Simulation summary

We ran MS1 on orthorhombic Ga₃InPSb₂As [No. 25] and found that its volume of the conventional unit cell is 213.6 Å³ and its number of formula units Z is 1.

When rhombohedral ZnBeSeTe [No. 160] is calculated with PET-OMAD-S (machine-learned potential), the unit cell volume (hexagonal axes) is 266.3 Å³, the number of atoms in the cell is 12 and the volume per atom is 22.19 Å³.

When monoclinic AgNbP₂O₈ [No. 12] is calculated with r2SCAN, the volume of the unit cell (24 atoms) is 361.7 Å³.

When NiTiGe half-Heusler is calculated with LDA, the cell volume is 171.0 Å³ and the number of atoms in the cell is 12.

We ran HSE06 on tetragonal Al₃CuNiRu [No. 99] and found that its unit cell volume is 76.73 Å³, its number of atoms in the cell is 6 and its volume per atom is 12.79 Å³.

We ran r2SCAN on tetragonal Au₃CuSr₂Ge₄ [No. 115] and found that its unit cell volume (Z = 1) is 208.3 Å³ and its volume per atom is 20.83 Å³.

We ran PBEsol on hexagonal GaAlSr [No. 187] and found that its unit cell volume (3 atoms) is 78.07 Å³.

When EuPO4 [P21/c] is calculated with revPBE, the unit cell volume (Z = 4) is 307.9 Å³ and the volume per atom is 12.83 Å³.

When CaF2-type platinum dialuminide is calculated with r2SCAN, the volume of the conventional unit cell (12 atoms) is 205.8 Å³ and the volume per atom is 17.15 Å³.

When AgCuGaF6 [C2/c] is calculated with r2SCAN+U, the volume of the conventional unit cell is 487.4 Å³, the number of atoms in the cell is 36 and the volume per atom is 13.54 Å³.

When trigonal AlInSb₂ [No. 156] is calculated with SCAN, the unit cell volume is 127.7 Å³, the number of formula units Z is 1 and the volume per atom is 31.93 Å³.

When eta-Sn₄Au [No. 68] is calculated with rev-vdW-DF2, the cell volume V (20 atoms) is 516.6 Å³.

When L12 Pd3Sn [Pm-3m] is calculated with revPBE, the volume of the conventional unit cell is 67.77 Å³ and the number of atoms in the cell is 4.

When tetragonal WVO₅ [No. 85] is calculated with r2SCAN+U+rVV10, the unit-cell volume (14 atoms) is 180.2 Å³.

We ran r2SCAN on trigonal Ga₂InPAs₂ [No. 156] and found that its unit cell volume (6 atoms) is 142.5 Å³.

We ran r2SCAN on D024 ZrPd3 [P63/mmc] and found that its cell volume (16 atoms) is 256.2 Å³.

When rhombohedral Zr₅SiN₈ [No. 166] is calculated with MACE-MPA-0+D3(BJ) (machine-learned potential), the unit cell volume (hexagonal axes) is 528.9 Å³ and the number of atoms in the cell is 42.

When rock-salt LaS [Fm-3m] is calculated with PBEsol, the cell volume V is 195.9 Å³, the number of formula units Z is 4 and the volume per atom is 24.49 Å³.

When normal spinel magnesium orthotitanate is calculated with r2SCAN+U, the unit-cell volume (Z = 8) is 589.7 Å³ and the volume per atom is 10.53 Å³.

When trigonal Mg₃Na₂C₆Cl₈ [No. 164] is calculated with r2SCAN+rVV10, the unit cell volume (57 atoms) is 1065 Å³ and the volume per atom is 18.68 Å³.

We ran MACE-MPA-0 (machine-learned potential) on AlIr2Sn2 [P-3m1] and found that its unit cell volume is 91.47 Å³ and its number of atoms in the cell is 5.

We ran PBEsol on rhombohedral Zn₃Cd₂S₂Se₃ [No. 160] and found that its cell volume V (hexagonal axes, 30 atoms) is 697.1 Å³ and its volume per atom is 23.24 Å³.

We ran r2SCAN on hexagonal Ga₃AgSr₂ [No. 187] and found that its unit cell volume is 155.5 Å³, its number of formula units Z is 1 and its volume per atom is 25.92 Å³.

We ran r2SCAN+SOC on Hf2ZrMoSi2 [Fmm2] and found that its volume of the conventional unit cell is 419.8 Å³, its number of atoms in the cell is 24 and its volume per atom is 17.49 Å³.